Simulation summary

monoclinic AcCo$_4$O$_8$ (space group C2/m); HSE06 hybrid DFT; calculated band gap E$_g$ 2.3 eV
ErFe3N4 (space group P2_1); r2SCAN meta-GGA (remark: 4f levels left out); calculated band gap E$_g$ 0.8 eV